C<sub>13</sub>H<sub>13</sub>CuKN<sub>2</sub>O<sub>3</sub>S in P-1 / r2SCAN+rVV10 / C11: 22.4 GPa / C12: 10.0 GPa / C13: 12.6 GPa / C22: 50.4 GPa / C23: 8.7 GPa / C33: 16.9 GPa
CuMgRhO4 in Imma / r2SCAN+U / local magnetic moment on Cu: 0.64 Bohr magnetons / local magnetic moment on Rh: -0.44 Bohr magnetons
Zn<sub>2</sub>SnSiAs<sub>4</sub> in I-42m / HSE06+SOC / intrinsic Seebeck coefficient along the a axis at 600 K: -330 μV K⁻¹ / intrinsic Seebeck coefficient along the a axis at 900 K: -234 μV K⁻¹ / intrinsic Seebeck coefficient along the c axis at 600 K: -204 μV K⁻¹ / intrinsic Seebeck coefficient along the c axis at 900 K: -99 μV K⁻¹
orthorhombic BaBr<sub>2</sub>(100)/monoclinic HfZrO<sub>4</sub>(001) [ferroelectric hafnia (100)] stack / r2SCAN+rVV10 / interfacial work of separation: 0.650 J m⁻² / shortest distance across the interface: 2.73 Å / potential step due to the interface dipole: 0.114 eV